## B6N5P (P-6m2)
PET-OMat-S+D3(BJ) (machine-learned potential) results
volume of the conventional unit cell (Z = 1): 122.9 Å³

## Ru3IrNiAl5 (P4mm)
r²SCAN results
volume of the conventional unit cell: 130.1 Å³
number of atoms in the cell: 10

## SrBi2S4 (Cmcm)
r2SCAN+D4 results
volume of the conventional unit cell (28 atoms): 729.4 Å³

## PtCu6 (R-3m)
r²SCAN results
volume of the conventional unit cell (hexagonal axes): 254.5 Å³
number of atoms in the cell: 21

## TiGe (Fm-3m)
GGA-PBE results
volume of the conventional unit cell: 140.2 Å³
number of formula units Z: 4

## Bi2ZnO6 (P42/mnm)
r²SCAN results
volume of the conventional unit cell: 230.4 Å³
number of formula units Z: 2
volume per atom: 12.80 Å³

## TiMo4Co3 (R-3m)
r²SCAN results
volume of the conventional unit cell (hexagonal axes, Z = 3): 336.7 Å³

## In6NSb2PAs2 (Cm)
HSE results
volume of the conventional unit cell: 656.0 Å³
number of formula units Z: 2
volume per atom: 27.33 Å³

## EuCoGe3 (I4mm)
PET-OMat-S (machine-learned potential) results
volume of the conventional unit cell (Z = 2): 186.3 Å³
volume per atom: 18.63 Å³

## GaIn4As3N2 (Imm2)
GGA-PBEsol results
volume of the conventional unit cell (20 atoms): 421.5 Å³
volume per atom: 21.07 Å³

## WSTe (P3m1)
rVV10 results
volume of the conventional unit cell (Z = 4): 269.3 Å³

## MnNi2Ga (P4/mmm)
GGA-PBEsol results
remark: not the ground state
volume of the conventional unit cell: 46.83 Å³
number of formula units Z: 1

## Pd3Ag (Cmmm)
N12 results
volume of the conventional unit cell (8 atoms): 122.4 Å³

## K6Na3AlSb4 (P63/mmc)
r2SCAN+rVV10 results
volume of the conventional unit cell: 926.0 Å³
number of atoms in the cell: 28
volume per atom: 33.07 Å³

## B4P4N4Se3 (C2/m)
r²SCAN results
volume of the conventional unit cell: 2550 Å³
number of atoms in the cell: 120

## Hf4SbC2As (P-6m2)
MACE-MPA-0 (machine-learned potential) results
volume of the conventional unit cell: 132.4 Å³
number of atoms in the cell: 8

## Au2SiTe3 (Cm)
SevenNet-0 (machine-learned potential) results
volume of the conventional unit cell (Z = 4): 724.2 Å³

## Pd3Nb2Se8 (Pbam)
optB88-vdW results
volume of the conventional unit cell: 609.0 Å³
number of atoms in the cell: 26

## Ta5W4Ru (P4/mmm)
GGA-PBEsol results
volume of the conventional unit cell: 163.2 Å³
number of atoms in the cell: 10

## LaHf (Pm-3m)
AM05 results
volume of the conventional unit cell (Z = 1): 53.01 Å³
volume per atom: 26.51 Å³

## Na2O (P63/mmc)
r²SCAN results
volume of the conventional unit cell: 132.3 Å³
number of atoms in the cell: 6
volume per atom: 22.05 Å³

## Cs2GaF5 (P4/mmm)
r²SCAN results
volume of the conventional unit cell: 172.4 Å³
number of atoms in the cell: 8

## Mn2CrO6 (Cm)
r2SCAN+U results
volume of the conventional unit cell (18 atoms): 176.6 Å³

## NaLi3SiO4 (I4/m)
r²SCAN results
volume of the conventional unit cell: 717.8 Å³
number of atoms in the cell: 72